Computed values

When Cu3AgNi2 (No. 6) is calculated with MACE-MPA-0 (machine-learned potential), the volume of the unit cell is 75.67 Å³ and the number of atoms in the cell is 6.
When Ca2Ru4B2SnSi3 (No. 107) is calculated with PET-OMat-S (machine-learned potential), the volume of the unit cell is 384.6 Å³ and the number of formula units Z is 2.
We ran r2SCAN-L on Ir3PdGeSi3 (No. 146) and found that its volume of the unit cell (hexagonal axes) is 336.5 Å³, its number of atoms in the cell is 24 and its volume per atom is 14.02 Å³.
When Zn2CuRu (No. 225) is calculated with PET-OMat-S (machine-learned potential), the volume of the unit cell is 213.8 Å³ and the number of atoms in the cell is 16.
We ran DFT (r2SCAN) on IrO2 (iridium dioxide) (No. 136) and found that its volume of the unit cell (Z = 2) is 63.67 Å³.
We ran MACE-MPA-0 (machine-learned potential) on Sn3C2Ge (No. 44) and found that its volume of the unit cell is 240.2 Å³, its number of formula units Z is 2 and its volume per atom is 20.02 Å³.
When FrClF4 (No. 71) is calculated with DFT (r2SCAN), the volume of the unit cell is 476.6 Å³, the number of formula units Z is 4 and the volume per atom is 19.86 Å³.
We ran DFT (PBEsol) on NaSbTe2 (No. 160) and found that its volume of the unit cell (hexagonal axes) is 376.5 Å³ and its number of formula units Z is 3.
When LaGe2TaO8 (I-4m2) is calculated with DFT (PBEsol), the volume of the unit cell is 302.5 Å³ and the number of atoms in the cell is 24.
We ran DFT (r2SCAN) on SnIn2S (No. 166) and found that its volume of the unit cell (hexagonal axes) is 303.5 Å³ and its number of formula units Z is 3.
We ran DFT (PBE) on SnSi4C5 (No. 44) and found that its volume of the unit cell is 230.8 Å³ and its number of formula units Z is 2.
We ran vdW-DF-C09 on PdZrP (No. 189) and found that its volume of the unit cell is 142.1 Å³, its number of formula units Z is 3 and its volume per atom is 15.79 Å³.